r2SCAN+U predicts that NiIr3O6 [P2/m] (remark: metallic, and in good metals electrons carry most of the heat) has a bulk over shear modulus of 2.68, a longitudinal sound speed of 5.64 km/s, a transverse sound speed of 2.81 km/s, a mean sound speed of 3.16 km/s, a Debye temperature of 423 K and a minimum lattice thermal conductivity of 1.3 W/(m K). r2SCAN gives KBaGdWO6 [F-43m] a site moments (Gd) of 6.84 μB. r2SCAN predicts that Ga migration by the vacancy mechanism in MgO (rock-salt, on Mg's site, paired with a vacancy of Mg, charge -1) (remark: this method missed its lab check) has a migration barrier (in all three dimensions) of 2.05 eV. the RPA on formation and cohesion (on r2SCAN's orbitals) predicts that CaCo2Ge2 [I4/mmm] has a cohesive energy by the RPA of 3.96 eV per atom. r2SCAN gives Pd9Au2In [P4/mmm] a colour CIELAB (L*) of 84, a colour CIELAB (a*) of 0.00, a colour CIELAB (b*) of 6 and a colour CIELAB (C*) of 6. r2SCAN predicts that BaNbTeO6 [P-31c] has an elastic constant (C11) of 189 GPa, an elastic constant (C12) of 124 GPa, an elastic constant (C13) of 42.1 GPa, an elastic constant (C33) of 85.1 GPa, an elastic constant (C44) of 28.0 GPa and an elastic constant (C15) of 13.1 GPa. r2SCAN gives K2SO3 [P-3m1] a mean on site force constant (K) of 42 N/m, a mean on site force constant (S) of 742 N/m and a mean on site force constant (O) of 267 N/m. r2SCAN+SOC predicts that ZnIn2Te2S2 [P1] has a undoped conductivity over relaxation time (best conducting, 900 K) of 0.0018 ×10¹⁸ per Ω m s, a undoped conductivity over relaxation time (second, 900 K) of 0.0010 ×10¹⁸ per Ω m s and a undoped conductivity over relaxation time (third, 900 K) of 0.00078 ×10¹⁸ per Ω m s. r2SCAN gives HfZrN [P3m1] a resistivity times mean free path along worst axis of 12.5 ×10⁻¹⁶ Ω m² and a spin polarisation of current of 3 %. r2SCAN+rVV10 predicts that Ba4PSe2Cl [P2/m] has an energy above hull of 25 meV/atom, a cohesive energy of 4.57 eV/atom and a density of 4.55 g/cm³. r2SCAN gives MgZnS2 [I-42d] (temperature: 300) a lattice thermal conductivity along c at 300 K by the Boltzmann equation in r2SCAN of 15.43 W/(m K). HSE06+SOC predicts that electron carriers in Ca3Al2Ge2 [Immm] has a Seebeck coefficient at 300 K (doping 1e+20 per cm³) of 0 μV/K. r2SCAN gives Ca13Pt2 [P-1] a mean Bader charge (Ca) of 0.59 e and a mean Bader charge (Pt) of -3.52 e. r2SCAN+SOC gives the (001) surface of LaSn [Cmcm] (11.0 Å film) (remark: doubtful: it includes the strain energy of another functional's geometry) a surface energy of 0.81 J/m2. r2SCAN gives the La2RuFeSi4 (0 1 0) surface [Amm2] (4.2 Å slab) a computed band gap of 0.00 eV. r2SCAN gives Pb2GdSbO6 [C2/m] a mean Bader charge (Pb) of 1.38 e, a mean Bader charge (Gd) of 2.17 e, a mean Bader charge (Sb) of 3.05 e and a mean Bader charge (O) of -1.33 e.